First-principles data

We ran r²SCAN on Ag$_3$In$_2$(PO$_4$)$_3$ (No. 15) and found that its volume per atom is 12.3 A^3/atom.